With DFT (LDA), we obtain for Mg2HgZnS4 in R3m (R3m order with 10% unlike pairs) (remark: doubtful: it includes the strain energy of another functional's geometry) a relative energy vs. the R3m ordering with 20% heteroatomic pairs of 2.034 meV atom⁻¹.